[DFT (PBEsol)] AgInSeTe (#160): unit cell volume (hexagonal axes, 12 atoms) = 365.3 Å³, volume per atom = 30.44 Å³
[optB88-vdW] Pd2Au2Zn (#139): unit cell volume (10 atoms) = 159.9 Å³
[MACE-MPA-0 (machine-learned potential)] FePd2Al3 (#123): unit cell volume = 80.25 Å³, number of atoms in the cell = 6
[r2SCAN meta-GGA] BaTeSe2 (C2/c): unit cell volume (16 atoms) = 543.3 Å³, volume per atom = 33.96 Å³
[HSE06 hybrid DFT] Na4LiInO4 (#5): unit cell volume = 288.6 Å³, number of atoms in the cell = 20
[BEEF-vdW] FeNi2 (P-3m1): unit cell volume = 34.02 Å³, number of formula units Z = 1
[PBE+U] Ag2VO3 (#14): unit cell volume (24 atoms) = 344.2 Å³, volume per atom = 14.34 Å³
[HSE06 hybrid DFT] Na (Im-3m): unit cell volume = 75.34 Å³, number of atoms in the cell = 2
[r2SCAN meta-GGA] IrNiGe (#129): unit cell volume (6 atoms) = 78.93 Å³, volume per atom = 13.15 Å³
[PET-OMat-S (machine-learned potential)] MgLa2SiO6 (#148): unit cell volume (hexagonal axes) = 339.9 Å³, number of formula units Z = 3
[DFT (PBEsol)] MgCo4NiSi2 (#123): unit cell volume = 85.76 Å³, number of atoms in the cell = 8, volume per atom = 10.72 Å³
[DFT-LDA] InScS3 (#194): unit cell volume = 221.3 Å³, number of formula units Z = 2
[optB88-vdW] 3R-tantalum(IV) sulfide (#160): unit cell volume (hexagonal axes) = 175.9 Å³, number of atoms in the cell = 9, volume per atom = 19.55 Å³
[r2SCAN+D3(BJ)] Sr2CdSe3 (Immm): unit cell volume (12 atoms) = 332.6 Å³
[r2SCAN+rVV10] In3Te4 (#166): unit cell volume (hexagonal axes, Z = 3) = 650.6 Å³
[r2SCAN meta-GGA] YAlF6 (#123): unit cell volume = 128.5 Å³, number of formula units Z = 1
[r2SCAN meta-GGA] La3Cu2In3 (C2/m): unit cell volume = 414.9 Å³, number of atoms in the cell = 16
[rev-vdW-DF2] CdAl2SnO6 (#164): unit cell volume = 117.7 Å³, number of atoms in the cell = 10, volume per atom = 11.77 Å³
[DFT (PBEsol)] Ba10As5ClBr4 (#166): unit cell volume (hexagonal axes) = 2213 Å³, number of formula units Z = 3
[DFT (PBEsol)] CaCdAl4Ge2 (#166): unit cell volume (hexagonal axes, 24 atoms) = 502.6 Å³, volume per atom = 20.94 Å³
[r2SCAN+rVV10] CdI2-type zinc(II) hydroxide: unit cell volume (5 atoms) = 39.50 Å³, volume per atom = 7.900 Å³
[r2SCAN meta-GGA] SrAlGaS4 (#23): unit cell volume = 331.4 Å³, number of atoms in the cell = 14, volume per atom = 23.67 Å³
[r2SCAN+rVV10] rock-salt PbSe (Fm-3m): unit cell volume (Z = 4) = 231.4 Å³
[r2SCAN meta-GGA] Ru2MnSb (#225): unit cell volume (16 atoms) = 239.5 Å³